[r2SCAN] Ga4AgCu [P4/mmm] (remark: metallic, and in good metals electrons carry most of the heat): Pugh ratio (K/G) = 2.85, longitudinal speed of sound = 4.00 km s⁻¹, S-wave velocity VS = 1.96 km s⁻¹, mean acoustic wave velocity = 2.20 km s⁻¹, Debye temp. = 252 K, κL,min = 0.65 W/(m K)
[r2SCAN] Nb3S5 [P1] (remark: metallic, and in good metals electrons carry most of the heat): Pugh ratio (K/G) = 1.44, longitudinal speed of sound = 5.89 km s⁻¹, S-wave velocity VS = 3.54 km s⁻¹, mean acoustic wave velocity = 3.92 km s⁻¹, Debye temp. = 442 K, κL,min = 1.0 W/(m K)
[r2SCAN] Zn3Au2Pd2 [C2/m] (remark: metallic, and in good metals electrons carry most of the heat): Pugh ratio (K/G) = 3.43, longitudinal speed of sound = 3.92 km s⁻¹, S-wave velocity VS = 1.80 km s⁻¹, mean acoustic wave velocity = 2.02 km s⁻¹, Debye temp. = 240 K, κL,min = 0.66 W/(m K)
[r2SCAN] InCo [P6/mmm] (remark: metallic, and in good metals electrons carry most of the heat): Pugh ratio (K/G) = 2.16, longitudinal speed of sound = 4.49 km s⁻¹, S-wave velocity VS = 2.40 km s⁻¹, mean acoustic wave velocity = 2.69 km s⁻¹, Debye temp. = 306 K, κL,min = 0.76 W/(m K)